| crystal | symmetry | method | remark | result |
|---|---|---|---|---|
| HgZn5Se2Te4 | P3m1 | PET-OMat-S (machine-learned potential) | - | cell volume V (Z = 1) 344.3 Å³ |
| HfAg2Cl6 | P-31m | rVV10 | - | unit cell volume (9 atoms) 230.1 Å³; volume per atom 25.57 Å³ |
| defect chalcopyrite zinc gallium selenide | I-4 | r2SCAN+rVV10 | - | unit cell volume 332.1 Å³; number of formula units Z 2 |
| AlIn4PSb4 | R3m | AM05 | - | unit cell volume (hexagonal axes) 955.6 Å³; number of atoms in the cell 30 |
| ordered CdS0.2Te0.8 | R3m | PET-OMAD-S (machine-learned potential) | - | volume of the conventional unit cell (hexagonal axes, 30 atoms) 966.4 Å³ |
| Zr7Y3Si8 | P1 | r2SCAN | - | cell volume V (18 atoms) 356.0 Å³ |
| NHS2F6 | Imm2 | rev-vdW-DF2 | - | unit cell volume 311.0 Å³; number of formula units Z 2 |
| WGeAs | C2/m | r2SCAN+rVV10 | - | unit cell volume (12 atoms) 200.6 Å³ |
| Lu2C3N6 | C2/m | rVV10 | - | unit cell volume (22 atoms) 270.5 Å³; volume per atom 12.29 Å³ |
| Pt2Ba4Br | R-3m | r2SCAN+rVV10 | - | unit cell volume (hexagonal axes) 818.8 Å³; number of atoms in the cell 21; volume per atom 38.99 Å³ |
| HfNbWO10As | P2 | r2SCAN+rVV10 | - | unit cell volume (14 atoms) 184.4 Å³; volume per atom 13.17 Å³ |
| GaCa2BaO4F | I4/mcm | SevenNet-0 (machine-learned potential) | - | unit cell volume 511.6 Å³; number of atoms in the cell 36 |
| VAlLaSrO6 | I-4 | r2SCAN+U | - | volume of the unit cell 224.0 Å³; number of atoms in the cell 20 |
| Sc2YBN4 | I4/mmm | PET-OMAD-S (machine-learned potential) | - | unit cell volume (16 atoms) 180.3 Å³ |
| CrZr4C2N3 | I4mm | HSEsol | not the ground state; doubtful | cell volume V 231.6 Å³; number of formula units Z 2 |
| AlF3 (aluminum fluoride) | Fd-3m | r2SCAN | - | conventional cell volume (64 atoms) 894.1 Å³ |